| Compound | Symmetry | Method | Result |
|---|---|---|---|
| Ba3Sr2CaO6 | C2 | DFT-HSE06 | conventional cell volume 446.7 Å³; number of atoms in the cell 24 |
| Ba10N4SeS3 | P1 | DFT-PBEsol | conventional cell volume 533.0 Å³; number of formula units Z 1 |
| CsKIn2O2 | P1 | DFT (LDA) | conventional cell volume 141.9 Å³; number of atoms in the cell 6; volume per atom 23.65 Å³ |
| Sc3IrC4 | C2/m | DFT-r2SCAN | conventional cell volume (Z = 4) 371.5 Å³ |
| Zr2SnN | R3m | DFT-PBEsol | conventional cell volume (hexagonal axes, Z = 3) 202.3 Å³ |
| GaSeCl | P2_1/m | HSE06+D3 | conventional cell volume 167.4 Å³; number of atoms in the cell 6 |
| Mg2Al | P63/mmc | DFT (LDA) | conventional cell volume 119.9 Å³; number of atoms in the cell 6; volume per atom 19.98 Å³ |
| TlSr2SbO6 | P21/c | DFT-r2SCAN | conventional cell volume 280.4 Å³; number of atoms in the cell 20 |